Computed values

Q: What does r2SCAN+rVV10 give for BiHoRb2S4 [P2/m] (remark: 4f levels left out)?
A: The ΔE_hull is 0.0 meV per atom and the calculated density is 5.09 g cm⁻³.

Q: What does r2SCAN give for Pd4Sn3Sr2Y [P-4m2]?
A: The N(E_F) with SOC is 0.46 per eV per atom.

Q: What does r2SCAN+U+rVV10 give for CoO2 [C2/m]?
A: The cobalt electric field gradient (V_zz) is 12.5 ×10²¹ V/m², the Co quadrupolar asymmetry parameter η_Q is 0.79, the absolute value of the nuclear quadrupole coupling constant of cobalt is 126 MHz, the highest-frequency Co NQR line is 25.3 MHz, the oxygen electric field gradient (V_zz) is -2.58 ×10²¹ V/m² and the O quadrupolar asymmetry parameter η_Q is 0.00.

Task: estimate the r2SCAN result for Fr2AgCmF6 [Fm-3m].
Answer: electron DOS mass m_de 0.26 m₀, N_c at room temperature 3.3e+18 cm⁻³, E(next same-spin CB) − E(lowest CB) 2.74 eV, energy separation to the opposite-spin conduction band minimum 0.14 eV, effective mass (holes) 2.0 m₀ and m*_DOS,h 8.6 m₀